Computed values

r2SCAN predicts that CsSb2F7 (C2/c) (remark: without LO-TO splitting) has an ω_max(Γ) of 561 cm-1.

r²SCANh predicts that BeZnTe2 (P-4m2) (remark: without LO-TO splitting) has an ω_max(Γ) of 467 cm-1.

r2SCAN gives NiAs-type chromium monoselenide (P6_3/mmc) (remark: without LO-TO splitting) an ω_max(Γ) of 245 cm-1.

PET-OMat-S (machine-learned potential) predicts that Sn4Ge7C (P3m1) (remark: without LO-TO splitting) has an ω_max(Γ) of 524 cm-1.

PBEsol gives Si4S7O (P1) (remark: without LO-TO splitting) an ω_max(Γ) of 963 cm-1.

PET-MAD-S 1.6 (machine-learned potential) gives Ba2ZnTeO6 (R-3m) (remark: without LO-TO splitting) an ω_max(Γ) of 738 cm-1.

PBEsol predicts that PtTiSi2 (Pmmm) (remark: without LO-TO splitting) has an ω_max(Γ) of 367 cm-1.

r²SCAN+U gives Y2CoGeO6 (P21/c) (remark: without LO-TO splitting) an ω_max(Γ) of 678 cm-1.